Simulation summary

SrSn4Te5 (#87), temperature: 600; self-consistent phonons (a learned potential corrected by r²SCAN+rVV10, on DFT's structure as the potential relaxed it when warm); lowest static mode wavenumber in the superlattice at 600 K from SCPH using an r2SCAN-corrected machine-learned force field 19 cm^-1; lowest static phonon frequency among unit-cell-doubling modes at 600 K from SCPH using an r²SCAN-corrected interatomic potential 26 cm^-1; static frequency of the lowest Γ-point optical phonon at 600 K from SCPH with an r2SCAN-corrected potential 36 cm^-1; static frequency of the softest zone-centre optic mode, when that mode is polar, from SCPH at 600 K using an r²SCAN-corrected interatomic potential 36 cm^-1; degree of anharmonicity at 600 K (SCPH, machine-learned potential corrected to r2SCAN+rVV10) 0.49; volume at 600 K from SCPH with an r2SCAN-corrected machine-learned potential 34.20 Å^3/atom
Na2Ag3Sb5Te10 (#12), temperature: 600; self-consistent phonons (a learned potential corrected by r²SCAN, on DFT's structure as the potential relaxed it when warm); lowest static mode wavenumber in the superlattice at 600 K from SCPH using an r2SCAN-corrected machine-learned force field -22 cm^-1; lowest static phonon frequency among unit-cell-doubling modes at 600 K from SCPH using an r²SCAN-corrected interatomic potential -22 cm^-1; static frequency of the lowest Γ-point optical phonon at 600 K from SCPH with an r2SCAN-corrected potential -9 cm^-1; anharmonicity measure σ at 600 K from SCPH with an r2SCAN-corrected potential 0.57; σ^A (600 K, SCPH, r2SCAN-corrected MLIP, no zero-point motion) 0.56